Calculated properties

crystal; symmetry; theory; result
SrTe3; P-421m; r²SCAN+rVV10; volume of the conventional unit cell (Z = 2) 263.4 Å³
VBiSr2O6; Cmc21, #36; r²SCAN+U; unit cell volume (40 atoms) 661.6 Å³
CoB; I41/amd, #141; r²SCAN; unit cell volume (Z = 8) 122.7 Å³
PtK2As2; Pbca, #61; r²SCAN; unit cell volume (20 atoms) 469.8 Å³
2H-GaAs; -; PBE+D3; "unit-cell volume 94.57 Å³; number of atoms in the cell 4"
Pt3Mo; I4/mmm, #139; AM05; "volume of the unit cell (8 atoms) 118.5 Å³; volume per atom 14.81 Å³"
Sr2UMgO6; Fm-3m; HSE; cell volume (Z = 4) 552.8 Å³
thortveitite (Sc2Si2O7); -; GGA-PBEsol; conventional cell volume (Z = 2) 253.7 Å³